Computed values

| compound | symmetry | system | theory | remark | energy of formation [eV/atom] | measured |
|---|---|---|---|---|---|---|
| orthorhombic Ba2GdInTe5 | Cmc21 | - | r2SCAN+D4 | - | -1.6 | - |
| orthorhombic Cu3SbSe3 | Pnma | - | PBE+D3 | it relaxed far from the starting structure | -0.1 | formation enthalpy -164 kJ/mol (298 K, EMF) |
| monoclinic SrMg2Ga2N4 | Cm | - | r²SCAN | - | -0.8 | - |
| AgInSeS | I-42d | disordered solid solution | r2SCAN+rVV10 | - | -0.5 | - |
| orthorhombic Sc2Fe3Si | Amm2 | - | r²SCAN | - | -0.3 | - |
| tetragonal Lu2WMo | P4mm | - | MACE-MPA-0 (machine-learned potential) | - | 0.1 | - |
| cubic Cs2LiCeAt6 | Fm-3m | - | r2SCAN+rVV10 | - | -1.4 | - |
| trigonal Hf3PtSe7Te | P3m1 | - | optB88-vdW | doubtful: it includes the strain energy of another functional's geometry | -1.1 | - |
| Cd3WN4 | I-42m | - | r²SCAN | - | -0.1 | - |
| orthorhombic Sr12Zn5In | Immm | - | r²SCAN | - | -0.2 | - |
| rhombohedral PtP2O2 | R-3m | - | RPA@r2SCAN | - | 0.1 | - |
| rhombohedral NiPt2Ge4 | R-3m | - | r²SCAN | - | -0.3 | - |
| Cu2Ag2In | Cm | - | PET-OMAD-S (machine-learned potential) | doubtful: it relaxed to a cell whose proportions differ from the given one's by over 8% | 0.0 | - |
| rhombohedral Eu3MgSe2Te2 | R3m | - | MS-B86bl | doubtful: it includes the strain energy of another functional's geometry | -1.6 | - |
| rhombohedral LiTaO2 | R3m | - | RPA@r2SCAN | doubtful: it includes the strain energy of another functional's geometry | -2.5 | - |
| As2Ir2O7 | Fd-3m | - | GGA-PBEsol | - | -0.9 | - |
| trigonal Mg2Ga2Te5 | P-3m1 | - | HSE06+D3 | - | -0.6 | - |
| Cu4HfTe4 | I-42m | - | r2SCAN+rVV10 | - | -0.3 | - |
| monoclinic BiSbAlS4I | Cm | - | SevenNet-l3i5+D3(BJ) (machine-learned potential) | - | -0.7 | - |
| cubic In3TaS4 | I-43m | - | LDA | - | -0.6 | - |
| CaPbCl4 | P4/mmm | - | SevenNet-0 (machine-learned potential) | - | -1.8 | - |
| Fe2CoNi | Pmmm | - | WC | doubtful: it includes the strain energy of another functional's geometry | 0.0 | - |
| AsSO3F | P21/m | - | HSE06 | - | -1.3 | - |
| Co4AsP3S4 | Cm | - | GGA-PBEsol | - | -0.7 | - |